Calculated properties

crystal  symmetry  case  functional  remark  result
rhombohedral cesium lead fluoride  -  n-type carriers  r²SCAN + SOC  -  peak τ-scaled power factor σS²/τ at 300 K 3.3 ×10¹⁰ W/(m K² s); peak τ-scaled power factor σS²/τ at 600 K 8.1 ×10¹⁰ W/(m K² s); peak τ-scaled power factor σS²/τ at 900 K 14 ×10¹⁰ W/(m K² s)
monoclinic Ga2S3  Cc  electrons  HSE06 + SOC  -  peak τ-scaled power factor σS²/τ at 300 K 5.0 ×10¹⁰ W/(m K² s); peak τ-scaled power factor σS²/τ at 600 K 19 ×10¹⁰ W/(m K² s); peak τ-scaled power factor σS²/τ at 900 K 35 ×10¹⁰ W/(m K² s)
SrAg2O4  I4_1/a, #88  n-type carriers  r²SCAN + SOC  The undoped crystal's own electrons and holes change the coefficient by 10 μV/K or more up to 10¹⁸ per cm³ at 900 K, and the second set's often at heavier doping and lower temperature too. Those values hang on the gap, and on giving electrons and holes the same relaxation time. r2SCAN usually makes a gap too narrow. HSE06 gives these bands a gap of 2.47 eV  peak τ-scaled power factor σS²/τ at 300 K 8.4 ×10¹⁰ W/(m K² s); peak τ-scaled power factor σS²/τ at 600 K 16 ×10¹⁰ W/(m K² s); peak τ-scaled power factor σS²/τ at 900 K 19 ×10¹⁰ W/(m K² s)
NaBeSb  P6_3/mmc, #194  n-type carriers  r²SCAN + SOC  The undoped crystal's own electrons and holes change the coefficient by 10 μV/K or more up to 10¹⁸ per cm³ at 900 K, and the second set's often at heavier doping and lower temperature too. Those values hang on the gap, and on giving electrons and holes the same relaxation time. r2SCAN usually makes a gap too narrow. HSE06 gives these bands a gap of 1.27 eV  peak τ-scaled power factor σS²/τ at 600 K 80 ×10¹⁰ W/(m K² s); peak τ-scaled power factor σS²/τ at 900 K 120 ×10¹⁰ W/(m K² s)
pucherite (bismuth vanadate)  -  mobile holes (h⁺)  HSE06 + SOC  -  peak τ-scaled power factor σS²/τ at 300 K 22 ×10¹⁰ W/(m K² s); peak τ-scaled power factor σS²/τ at 600 K 44 ×10¹⁰ W/(m K² s); peak τ-scaled power factor σS²/τ at 900 K 57 ×10¹⁰ W/(m K² s)
Sr2IrTaO6  C2/m, #12  n-type carriers  HSE06 + SOC  -  peak τ-scaled power factor σS²/τ at 300 K 22 ×10¹⁰ W/(m K² s); peak τ-scaled power factor σS²/τ at 600 K 45 ×10¹⁰ W/(m K² s); peak τ-scaled power factor σS²/τ at 900 K 67 ×10¹⁰ W/(m K² s)
Ca2HfS4  Cmmm, #65  n-type carriers  r²SCAN + SOC  -  (S²σ/τ)_max at T = 300 K subject to abs(S) ≥ 100 μV/K 8.3 ×10¹⁰ W/(m K² s)
LiLa2NbO6  P21/c  electrons  HSE06 + SOC  -  peak τ-scaled power factor σS²/τ at 300 K 10 ×10¹⁰ W/(m K² s); peak τ-scaled power factor σS²/τ at 600 K 18 ×10¹⁰ W/(m K² s); peak τ-scaled power factor σS²/τ at 900 K 20 ×10¹⁰ W/(m K² s)